Calculated properties

HgBeTe2 [I-42d] by r2SCAN => ρ<sub>calc</sub> 6.85 g/cm3, decomposition energy ΔE<sub>d</sub> (compound minus competing phases) 19 meV per atom, crystal binding energy relative to isolated atoms 2.51 eV atom⁻¹
lithium metatitanate [#12] by r2SCAN => ρ<sub>calc</sub> 3.46 g/cm3, decomposition energy ΔE<sub>d</sub> (compound minus competing phases) -56 meV per atom, crystal binding energy relative to isolated atoms 5.60 eV atom⁻¹; vs expt.: Li2TiO3 (β, C2/c): density 3.411 g/cm³ (ceramic, biphasic sample, nominal 90 mol% Li2TiO3 in Li4SiO4, XRD Rietveld refinement)
La2Pd8Si3As2 [Cmce] by r2SCAN => ρ<sub>calc</sub> 8.33 g/cm3, decomposition energy ΔE<sub>d</sub> (compound minus competing phases) 119 meV per atom, crystal binding energy relative to isolated atoms 4.88 eV atom⁻¹, total density of states (TDOS) at E<sub>F</sub> 0.27 per eV per atom
MgNb<sub>4</sub>C<sub>2</sub> [#194] by r2SCAN => ρ<sub>calc</sub> 6.55 g/cm3, decomposition energy ΔE<sub>d</sub> (compound minus competing phases) 71 meV per atom, crystal binding energy relative to isolated atoms 6.53 eV atom⁻¹, total density of states (TDOS) at E<sub>F</sub> 0.39 per eV per atom
CsRbHfF<sub>4</sub>Br<sub>2</sub> [#8], (1+1) SL by r2SCAN => ρ<sub>calc</sub> 4.369 g/cm3, mean NN distance 2.342 angstrom, length of lattice vector a 13.95 angstrom, b lattice parameter 6.378 angstrom, cell parameter along the c axis 5.412 angstrom, lattice angle β of the conventional cell 92.74 deg
Ti<sub>6</sub>PdPt [#200] by r2SCAN => ρ<sub>calc</sub> 7.62 g/cm3
Cu2TiO5 [C2/m] by r2SCAN => ρ<sub>calc</sub> 4.89 g/cm3, decomposition energy ΔE<sub>d</sub> (compound minus competing phases) 127 meV per atom, crystal binding energy relative to isolated atoms 4.85 eV atom⁻¹
PZN [#8] by r2SCAN => ρ<sub>calc</sub> 8.25 g/cm3, decomposition energy ΔE<sub>d</sub> (compound minus competing phases) 32 meV per atom, crystal binding energy relative to isolated atoms 5.31 eV atom⁻¹
Sc<sub>2</sub>MgGeP<sub>4</sub> [#6] by r2SCAN+rVV10 => ρ<sub>calc</sub> 3.21 g/cm3, decomposition energy ΔE<sub>d</sub> (compound minus competing phases) 63 meV per atom, crystal binding energy relative to isolated atoms 4.55 eV atom⁻¹, total density of states (TDOS) at E<sub>F</sub> 0.06 per eV per atom
SrCuAlN [#129] by r2SCAN => ρ<sub>calc</sub> 4.634 g/cm3, mean NN distance 2.179 angstrom, length of lattice vector a 3.769 angstrom, cell parameter along the c axis 9.693 angstrom, mean nearest-neighbor distance d<sub>NN</sub>(Al) 1.784 angstrom
ZnGeAsP [#24] by r2SCAN => ρ<sub>calc</sub> 4.78 g/cm3, decomposition energy ΔE<sub>d</sub> (compound minus competing phases) 7 meV per atom, crystal binding energy relative to isolated atoms 3.15 eV atom⁻¹
EuY [#160] by r2SCAN => ρ<sub>calc</sub> 5.47 g/cm3, decomposition energy ΔE<sub>d</sub> (compound minus competing phases) 35 meV per atom, crystal binding energy relative to isolated atoms 3.12 eV atom⁻¹, total density of states (TDOS) at E<sub>F</sub> 0.92 per eV per atom
ZrNb<sub>6</sub>C<sub>2</sub>N<sub>5</sub> [#44] by r2SCAN => ρ<sub>calc</sub> 7.925 g/cm3, mean NN distance 2.196 angstrom, length of lattice vector a 3.161 angstrom, b lattice parameter 4.437 angstrom, cell parameter along the c axis 22.20 angstrom, average nearest-neighbor distance at the 6-coordinate Zr site 2.247 angstrom
Ba2PrAlSe5 [Cmc21] by r2SCAN+rVV10 => ρ<sub>calc</sub> 5.14 g/cm3, decomposition energy ΔE<sub>d</sub> (compound minus competing phases) 15 meV per atom
Mg<sub>3</sub>Sb [#221], spin polarisation off by r2SCAN => ρ<sub>calc</sub> 3.61 g/cm3, crystal binding energy relative to isolated atoms 2.11 eV atom⁻¹, total density of states (TDOS) at E<sub>F</sub> 0.374 per eV per atom
Zr<sub>2</sub>Mn<sub>5</sub>Sn<sub>3</sub> [#129] by r2SCAN => ρ<sub>calc</sub> 7.19 g/cm3, decomposition energy ΔE<sub>d</sub> (compound minus competing phases) 14 meV per atom, crystal binding energy relative to isolated atoms 4.00 eV atom⁻¹, total density of states (TDOS) at E<sub>F</sub> 0.49 per eV per atom
Ga<sub>5</sub>Al<sub>4</sub> [#139] by r2SCAN (remark: elastically unstable) => ρ<sub>calc</sub> 5.04 g/cm3
K2NiF4-type Sr<sub>2</sub>ZrO<sub>4</sub> by r2SCAN+rVV10 => ρ<sub>calc</sub> 5.11 g/cm3, decomposition energy ΔE<sub>d</sub> (compound minus competing phases) 39 meV per atom, crystal binding energy relative to isolated atoms 6.48 eV atom⁻¹
high cristobalite (silicon(IV) oxide) by r2SCAN => ρ<sub>calc</sub> 1.97 g/cm3, crystal binding energy relative to isolated atoms 6.45 eV atom⁻¹; vs expt.: density 2.22 g/cm³ (α-cristobalite (high-temperature form)); SiO2 (phase not stated): cohesive energy 6.24 eV per atom (atomization enthalpy at 298 K, from measured heats, thermochemical cycle)
beta-Na<sub>2</sub>PO<sub>3</sub>F by r2SCAN => ρ<sub>calc</sub> 2.72 g/cm3
ThRu<sub>3</sub> [#63] by PBEsol => ρ<sub>calc</sub> 12.79 g/cm3, decomposition energy ΔE<sub>d</sub> (compound minus competing phases) 142 meV per atom, total density of states (TDOS) at E<sub>F</sub> 0.86 per eV per atom
NaCl-type yttrium monoantimonide by r2SCAN => ρ<sub>calc</sub> 5.85 g/cm3, crystal binding energy relative to isolated atoms 4.73 eV atom⁻¹, total density of states (TDOS) at E<sub>F</sub> 0.108 per eV per atom; vs expt.: density 5.97 g/cm³ (cubic), cohesive energy 911 kJ/mol (heats of formation)
FeNi<sub>2</sub> [#141] by r2SCAN => ρ<sub>calc</sub> 8.78 g/cm3, decomposition energy ΔE<sub>d</sub> (compound minus competing phases) 15 meV per atom, crystal binding energy relative to isolated atoms 4.75 eV atom⁻¹, total density of states (TDOS) at E<sub>F</sub> 0.94 per eV per atom; vs expt.: FeNi2 (awaruite, Pm-3m): density 8.1 g/cm³ (natural mineral, specific gravity, minor Co, S and SiO2)
amorphous In51Sn33Hf16 oxide by r2SCAN+rVV10 (remark: a learned potential made the glass) => volumetric mass density 7.177 g/cm3, tensile modulus 117.611 GPa, average cation CN 5.829, mean bond length 2.116 angstrom, energy of formation from the elements -2.105 eV atom⁻¹
InTi<sub>2</sub>OTe<sub>2</sub> [#123] by r2SCAN => ρ<sub>calc</sub> 5.73 g/cm3, decomposition energy ΔE<sub>d</sub> (compound minus competing phases) 66 meV per atom, crystal binding energy relative to isolated atoms 4.52 eV atom⁻¹, total density of states (TDOS) at E<sub>F</sub> 0.24 per eV per atom
Ti<sub>4</sub>S<sub>5</sub>Se<sub>3</sub> [#6] by rVV10 => ρ<sub>calc</sub> 3.924 g/cm3, mean NN distance 2.467 angstrom, length of lattice vector a 6.037 angstrom, b lattice parameter 3.487 angstrom, cell parameter along the c axis 11.83 angstrom, lattice angle β of the conventional cell 90.56 deg
Ba<sub>3</sub>SrGa<sub>2</sub>Sb<sub>2</sub>O<sub>12</sub> [#186] by r2SCAN => ρ<sub>calc</sub> 6.75 g/cm3, decomposition energy ΔE<sub>d</sub> (compound minus competing phases) 14 meV per atom, crystal binding energy relative to isolated atoms 5.07 eV atom⁻¹
CaBeO<sub>2</sub> [#122] by r2SCAN => ρ<sub>calc</sub> 3.33 g/cm3, decomposition energy ΔE<sub>d</sub> (compound minus competing phases) 187 meV per atom, crystal binding energy relative to isolated atoms 5.80 eV atom⁻¹
NiMnIn<sub>2</sub>O<sub>6</sub> [#14] by r2SCAN+U => ρ<sub>calc</sub> 7.00 g/cm3, decomposition energy ΔE<sub>d</sub> (compound minus competing phases) 43 meV per atom
IrPt<sub>3</sub>Sn<sub>4</sub> [#164] by r2SCAN => ρ<sub>calc</sub> 12.95 g/cm3, decomposition energy ΔE<sub>d</sub> (compound minus competing phases) -1 meV per atom, crystal binding energy relative to isolated atoms 5.18 eV atom⁻¹, total density of states (TDOS) at E<sub>F</sub> 0.36 per eV per atom
amorphous Co<sub>61</sub>Ni<sub>29</sub>Ta<sub>10</sub> by r2SCAN (remark: a learned potential made the glass; some cells are partly ordered) => density d 10.2 g/cm3
TaWSe5 [C2/c] by r2SCAN => ρ<sub>calc</sub> 7.223 g/cm3, mean NN distance 2.452 angstrom, length of lattice vector a 10.62 angstrom, b lattice parameter 7.803 angstrom, cell parameter along the c axis 9.146 angstrom, lattice angle β of the conventional cell 112.8 deg